## delafossite AgRhO<sub>2</sub>, (10-11) face, outermost layer a half layer of Ag, subsurface O, from the bulk band edges
r2SCAN results
VBM depth below vacuum: 5.58 eV

## ZrSe<sub>2</sub>Cl<sub>2</sub>, isolated sheet
WC results
VBM depth below vacuum: 5.88 eV

## BeCHF<sub>2</sub> (space group No. 164), (0001) face
r2SCAN+rVV10 results
VBM depth below vacuum: 4.75 eV

## CaTiTeO<sub>6</sub> (space group No. 149), (11-22) face, outermost layer O, subsurface 2 O, from the bulk band edges
r2SCAN results
VBM depth below vacuum: 7.84 eV

## YCo(CN)<sub>6</sub> (space group No. 194), (11-20) face, outermost layer 2 C, subsurface 2 N and YCoC<sub>2</sub>N<sub>2</sub>, from the bulk band edges
r2SCAN results
VBM depth below vacuum: 6.66 eV

## trigonal K<sub>2</sub>SiH<sub>6</sub>, (11-20) face, 10.6 Å thin film
PBEsol results
VBM depth below vacuum: 3.70 eV

## AuInTe<sub>2</sub> (space group No. 121), (001) face, 6.9 Å thin film
r2SCAN+SOC results
VBM depth below vacuum: 5.82 eV

## SrMgAsF (space group P4/nmm), (101) surface, ending in Sr over MgF, from the bulk band edges
HSE06 results
VBM depth below vacuum: 3.39 eV

## Cs<sub>2</sub>Sb<sub>2</sub>Al<sub>2</sub>O<sub>7</sub> (space group No. 164), (10-11) face, 8.7 Å thin film
PBEsol results
VBM depth below vacuum: 4.59 eV

## SnMoO<sub>4</sub> (space group No. 52), (101) face
r2SCAN results
VBM depth below vacuum: 5.78 eV

## LuYO<sub>3</sub> (space group No. 5), (110) face, outermost layer O, subsurface YO, O and Y<sub>2</sub>O, from the bulk band edges
HSE06 results
VBM depth below vacuum: 5.94 eV

## UAg2Tl2Se4 (space group C2/m), (010) surface, 4.2 Å film
HSE06 results
VBM depth below vacuum: 5.99 eV

## rutile MgF2 (space group P42/mnm), (101) surface, ending in F over Mg, from the bulk band edges
r2SCAN results
VBM depth below vacuum: 9.41 eV

## Bi<sub>2</sub>InCrO<sub>6</sub> (space group No. 14), (001) face, outermost layer BiO, subsurface O, from the bulk band edges
HSE06 results
VBM depth below vacuum: 4.95 eV

## Si3As2H6 (space group I213), (100) surface
r2SCAN results
VBM depth below vacuum: 6.00 eV

## mullite-type Al<sub>8</sub>O<sub>5</sub>(BO<sub>4</sub>)(BO<sub>3</sub>)<sub>3</sub>, (101) face, outermost layer 2 O, subsurface O, a half layer of Al<sub>2</sub>O<sub>2</sub>B<sub>4</sub>, Al and 2 O, from the bulk band edges
r2SCAN results
VBM depth below vacuum: 8.07 eV